Calculated properties

r2SCAN+rVV10 gives C11H9Cl2NO2 (P-1) an electron band mass of 4.10 m_e.

r²SCAN predicts that Cu4TiS4 (I-42m, no. 121) has an electron band mass of 1.30 m_e.

HSE06 gives Rb2InBiI6 (R3, no. 146) an electron band mass of 0.29 m_e.

HSE06 predicts that CsRb2KF4 (Imm2, no. 44) has an electron band mass of 0.57 m_e.

r2SCAN+rVV10 gives InI2F (Immm, no. 71) an electron band mass of 0.46 m_e.

LDA gives Al5P2AsSb2 (I-4m2, no. 119) an electron band mass of 0.31 m_e.

r²SCAN predicts that Pb6SeS5 (P-62m, no. 189) (remark: doubtful: the gap is so narrow that the bands may be inverted) has an electron band mass of 0.08 m_e.

r2SCAN+rVV10 predicts that Cs3Mg2CdCl9 (P-3m1) has an electron band mass of 0.40 m_e.

r2SCAN+U predicts that CaMnO3 (R-3, no. 148) has an electron band mass of 5.40 m_e.

r²SCAN predicts that black dioptase (CuSiO3) (R-3, no. 148) has an electron band mass of 23.00 m_e.

r²SCAN gives Na3Ca3InP4 (P63mc, no. 186) an electron band mass of 0.42 m_e.

r²SCAN gives Tl3Ag(SeO4)2 (P-3m1, no. 164) an electron band mass of 0.64 m_e.